DFT results

orthorhombic GdCuO3 (gadolinium copper oxide) [Pnma, no. 62] by DFT (r2SCAN) => energy above the convex hull 28 meV per atom, E_coh per atom 5.50 eV per atom, mass density 7.69 g/cm³
Ca2TeI2 [R-3m] by r²SCAN+rVV10 => energy above the convex hull 1 meV per atom, E_coh per atom 3.85 eV per atom, mass density 4.15 g/cm³, formation energy per atom including spin-orbit coupling -1.864 eV per atom
MnFe(PO4)2 [Pmn21] by r²SCAN+U => energy above the convex hull 11 meV per atom, mass density 3.61 g/cm³
rhombohedral ScInF6 (scandium indium fluoride) [R-3, no. 148] by DFT (r2SCAN) => energy above the convex hull 1 meV per atom, E_coh per atom 4.99 eV per atom, mass density 3.72 g/cm³
monoclinic Cs2SnS2 (cesium tin sulfide) [P2_1/c, no. 14] by r²SCAN+rVV10 => energy above the convex hull 75 meV per atom, E_coh per atom 3.34 eV per atom, mass density 4.04 g/cm³, formation energy per atom including spin-orbit coupling -1.107 eV per atom
tetragonal La3Si6N11 [P4bm, no. 100] by DFT (r2SCAN) => energy above the convex hull 0.0 meV per atom, E_coh per atom 6.15 eV per atom, mass density 4.87 g/cm³
C17H20O3 [P-1] by r²SCAN+rVV10 => energy above the convex hull 153 meV per atom, E_coh per atom 4.86 eV per atom, mass density 1.35 g/cm³
rock-salt lithium chloride [Fm-3m, no. 225] by DFT (r2SCAN) => energy above the convex hull 0.0 meV per atom, E_coh per atom 3.51 eV per atom, mass density 2.11 g/cm³ [measured: cohesive energy 3.4 eV per atom, density 2.068 g/cm³ (single crystal, 295 K)]
monoclinic Ba2GeSb2 [P2_1/c, no. 14] by r²SCAN+rVV10 => energy above the convex hull 0.0 meV per atom, E_coh per atom 3.80 eV per atom, mass density 5.41 g/cm³, formation energy per atom including spin-orbit coupling -0.985 eV per atom
triclinic C7H9N2NaO6 [P-1, no. 2] by r²SCAN+rVV10 => energy above the convex hull 259 meV per atom, E_coh per atom 4.70 eV per atom, mass density 1.75 g/cm³
orthorhombic C4H5NO2S2 [P2_12_12_1, no. 19] by r²SCAN+rVV10 => energy above the convex hull 174 meV per atom, E_coh per atom 4.58 eV per atom, mass density 1.82 g/cm³
tetragonal Fr3MoH8 (francium molybdenum hydride) [I-42m, no. 121] by DFT (r2SCAN) => energy above the convex hull 0.0 meV per atom, mass density 5.73 g/cm³, formation energy per atom including spin-orbit coupling -0.210 eV per atom
trigonal Tl2IrF6 (thallium iridium fluoride) [P-3m1, no. 164] by DFT (r2SCAN) => energy above the convex hull 0.0 meV per atom, E_coh per atom 3.74 eV per atom, mass density 8.07 g/cm³, formation energy per atom including spin-orbit coupling -1.880 eV per atom
La2H4Se [R-3m] by DFT (r2SCAN) => energy above the convex hull 0.0 meV per atom, E_coh per atom 3.98 eV per atom, mass density 5.55 g/cm³
monoclinic K4V2O5Se2 [C2/m, no. 12] by DFT (r2SCAN) => energy above the convex hull 12 meV per atom, E_coh per atom 4.57 eV per atom, mass density 2.88 g/cm³
hexagonal YScH2Cl4 [P-6m2, no. 187] by r²SCAN+rVV10 => energy above the convex hull 23 meV per atom, E_coh per atom 4.29 eV per atom, mass density 3.17 g/cm³